Computed values

Formula, Space group, Method, Result
Au3In, I4/mmm, HSE06, volume of the conventional unit cell 147.2 Å³; number of formula units Z 2
B2 La1 Pt8 Sr1, P6/mmm, r2SCAN, volume of the conventional unit cell (Z = 1) 201.5 Å³
monoclinic AlNbO4, C2/m, r2SCAN, volume of the conventional unit cell 282.0 Å³; number of formula units Z 4
Ga1 Ge1 Sb1 Se4, I-4m2, MACE-MPA-0 (machine-learned potential), volume of the conventional unit cell 343.0 Å³; number of atoms in the cell 14
Rh2CoPtAl4, Cmmm, MACE-MPA-0 (machine-learned potential), volume of the conventional unit cell 213.2 Å³; number of formula units Z 2
Cd2 Ge2 Sr1, I4/mmm, PBEsol, volume of the conventional unit cell (Z = 2) 232.3 Å³
cubic BiF3, -, PBE, volume of the conventional unit cell 193.4 Å³; number of atoms in the cell 16; volume per atom 12.09 Å³
N1 Ti2 Zn1, P63/mmc, PET-MAD-S 1.6 (machine-learned potential), volume of the conventional unit cell 102.8 Å³; number of atoms in the cell 8
Fe1 Ni1 Pd1 Pt1, Pmm2, EAM (force field), volume of the conventional unit cell 154.2 Å³; number of formula units Z 3
C1 O5 Y2, Cmcm, r2SCAN, volume of the conventional unit cell (32 atoms) 387.8 Å³
As2 Li1 Pd1 Sr2, P-6m2, PET-MAD-S 1.6 (machine-learned potential), volume of the conventional unit cell (6 atoms) 141.6 Å³; volume per atom 23.60 Å³
N1 Ni6 Y3, Cm, r2SCAN, volume of the conventional unit cell 1187 Å³; number of formula units Z 8
Bi9 La2 O2 Se7 Sn1, Cm, r2SCAN, volume of the conventional unit cell (42 atoms) 1261 Å³
15R-ZnS, -, PBEsol, "volume of the conventional unit cell (hexagonal axes, Z = 15) 577.2 Å³; volume per atom 19.24 Å³"
Co1 Ir1 Zr2, R-3m, r2SCAN, volume of the conventional unit cell (hexagonal axes) 207.7 Å³; number of atoms in the cell 12; volume per atom 17.31 Å³
In1 Na1 O8 W2, P2, MACE-MPA-0 (machine-learned potential), volume of the conventional unit cell (12 atoms) 153.6 Å³
Cu1 Ni1 Ru1, P4mm, SevenNet-0 (machine-learned potential), volume of the conventional unit cell (Z = 2) 74.26 Å³; volume per atom 12.38 Å³
Bi1 Sc4 Te3, R3m, r²SCAN+rVV10, volume of the conventional unit cell (hexagonal axes) 615.6 Å³; number of formula units Z 3
Pt1 Si2 Ti1, Pm, PBEsol, volume of the conventional unit cell (Z = 4) 242.6 Å³; volume per atom 15.16 Å³
Co1 Ni3 Se4, P-43m, rVV10, volume of the conventional unit cell (Z = 1) 152.5 Å³; volume per atom 19.07 Å³
K2B2ZrO6, R-3m, optB88-vdW, volume of the conventional unit cell (hexagonal axes) 422.1 Å³; number of atoms in the cell 33; volume per atom 12.79 Å³
Bi1 O4 Sb1, I41/a, HSE06, volume of the conventional unit cell 325.6 Å³; number of atoms in the cell 24
Al1 Cu6 Sn1, Pmm2, PET-OMAD-S (machine-learned potential), volume of the conventional unit cell (8 atoms) 103.1 Å³
Bi2 Ho2 Ni1, P-4m2, r2SCAN, volume of the conventional unit cell 128.8 Å³; number of atoms in the cell 5; volume per atom 25.77 Å³